Computed values

* Pt-Sn compound Pt3Sn4 in C2/m, monoclinic: r2SCAN meta-GGA 5d-projected local density of states at the Fermi level per eV per platinum atom 0.20, 5s-projected local density of states at the Fermi level per eV per tin atom 0.055, 5p-projected local density of states at the Fermi level per eV per tin atom 0.28
* FeTaTe3 in P21/m: r2SCAN+rVV10 net spin moment 0.00 μB per atom
* Ti-W-In compound Ti2WIn in P4/mmm, tetragonal, (001) surface: r2SCAN meta-GGA fluorine adsorption energy calculated with the r²SCAN functional -2.271 eV
* Sr3Al3Ge2SbO14 in P321, trigonal, point defect N(O), on the 6g position, fractional coordinates 0.16, 0.7, 0.33: r2SCAN with HSE06 band edges acceptor ionization energy (-1/0) 2.59 eV, E_CBM - E(-1/0) 2.88 eV
* C17H15CuNO4 in P-1, triclinic: r2SCAN+rVV10 mean atomic volume 9.5 A^3/atom
* neodymium palladium antimonide (NdPd2Sb) in P2_1/c, monoclinic, NSP calculation: r2SCAN+rVV10 formation energy -0.94 eV atom⁻¹
* monoclinic sodium antimony disulfide: r2SCAN meta-GGA rms displacement u_rms of Na along [100] at T = 298 K 0.156 Å, b-axis RMS displacement of Na at 298 K 0.170 Å, √⟨u_c²⟩ of Na at 298 K 0.153 Å, rms displacement u_rms of Sb along [100] at T = 298 K 0.123 Å, √⟨u_c²⟩ of Sb at 298 K 0.121 Å
* InGaPSb in Pmm2, (100) surface, 18.9 Å film: sX-LDA theoretical band gap E_g 0.55 eV
* Sc4NSe2S in P2/m, monoclinic: r2SCAN meta-GGA S NQCC (absolute value) 2.89 MHz, highest S NQR frequency 1.65 MHz
* Tm2(C2O4)3·6H2O in P-1, triclinic: r2SCAN+rVV10 stiffness coefficient c45 9.1 GPa, stiffness coefficient c46 -6.0 GPa, stiffness coefficient c56 -6.2 GPa
* FeB-type manganese monoboride, (210) surface: r2SCAN meta-GGA (remark: on (210), O next to Mn, H to B and Mn) r2SCAN H2O(g) dissociative chemisorption barrier 0.30 eV, H2O dissociation barrier relative to the adsorbed molecule at the r2SCAN level 0.94 eV, r2SCAN transition-state energy for H2O dissociation 0.3 eV, r²SCAN co-adsorption energy of adjacent H2O fragments -0.35 eV
* ZrNb3C4 in I4/mmm: SevenNet-l3i5 (machine-learned potential) frequency of the lowest Γ-point optical mode (negative values denote imaginary frequencies) 136.2 cm^-1